Task: estimate the LDA result for monoclinic InBrI2 [Cm, #8].
Answer: minimum optical phonon frequency ω_min at the Γ point (imaginary modes negative) 27.02 cm-1

Q: What does r²SCAN+rVV10 with HSE06 band edges give for AlNbO4(110) (C2/m) on top of LaAlO3(110) (Pm-3m)?
A: The VBO (AlNbO4 relative to LaAlO3) is -0.339 eV and the CBO (AlNbO4 relative to LaAlO3) is -0.0926 eV.

Q: What does r²SCAN+U give for rhombohedral NiIn2TiO6 [R3, #146]?
A: The bulk elastic modulus is 178 GPa.

Q: What does r2SCAN give for the H_{i}-Ga_{Al} associate in α-aluminum oxide [R-3c, #167]?
A: The metastable (+/0) CTL above the VBM is 5.14 eV and the metastable (0/-) CTL above the VBM is 3.79 eV.

Q: What does r²SCAN+rVV10 give for triclinic C13H15FN2O3 [P-1, #2]?
A: The n-type DOS effective mass is 12 m0, the effective density of states in the conduction band at 300 K is 1.1e+21 per cm³, the E_CB2 − E_CB1 is 0.14 eV, the hole effective mass is 12 m0, the DOS effective mass m*_DOS (holes) is 8.0 m0 and the effective density of states at the valence band edge at 300 K is 5.7e+20 per cm³.

Task: estimate the r2SCAN result for NiAs-type FeN [P63/mmc].
Answer: electric field gradient V_zz at Fe -0.53 ×10²¹ V/m², η_Q(Fe) 0.00, electric field gradient V_zz at N 1.00 ×10²¹ V/m², η_Q(N) 0.00, magnitude of the N quadrupole coupling constant 0.494 MHz and highest ν_NQR(N) 0.370 MHz

Task: estimate the r2SCAN result for orthorhombic Ac4O4(PO4)Cl [Pmn2_1, #31].
Answer: formation energy per atom -3.47 eV per atom

Q: What does r2SCAN give for Ba2YScO5 [Cmc21]?
A: The VB1–VB2 splitting is 0.00 eV.

Q: What does r²SCAN+rVV10 give for orthorhombic CoFeS2 [Aem2, #39] (at 300 K)?
A: The median heat-carrier MFP is 51 nm, the v_median of heat-carrying phonons is 2.3 km/s and the median relaxation time of heat-carrying phonons is 20 ps.

Task: estimate the r2SCAN result for trigonal Ca3Au8Bi [P3m1, #156].
Answer: width of the energy range where the principal components of Re ε differ in sign 0.00 eV and mean ε2 over 800–2500 nm (interband only, no Drude term) 59

Q: What does HSE06 give for SrB2S4 [P21/c]?
A: The calculated minimum vertical gap between the valence and conduction bands is 3.82 eV.

Task: estimate the r²SCAN with HSE06 band edges result for Al on Si's site in AgCuCdSiSe4 [I-4].
Answer: (0/-) CTL above the VBM 0.12 eV and (0/-) CTL below the CBM 1.25 eV

Task: estimate the PET-OMat-S (machine-learned potential) result for cubic Sr2VGeO6 [Fm-3m, #225] (+1.5% shear strain between [001] and [110]).
Answer: energy relative to the unstrained structure 0.936 meV per atom and σ_shear 1.702 GPa

Task: estimate the r2SCAN result for orthorhombic Mn2Ru3Ga [Cmmm, #65].
Answer: magnitude of the Ga quadrupole coupling constant 8.45 MHz and highest ν_NQR(Ga) 4.37 MHz

Task: estimate the PET-MAD-S 1.6+D3(BJ) (machine-learned potential) result for tetragonal aluminum nitride [P4_2/mnm, #136] (-1% biaxial strain in the (110) plane).
Answer: energy relative to the unstrained structure 3.107 meV per atom and mean in-plane normal stress in the tension-positive convention -4.670 GPa

Task: estimate the r2SCAN result for the (010) surface of CsTlZrTe2Se [P21/c].
Answer: surface energy σ 0.13 J m⁻²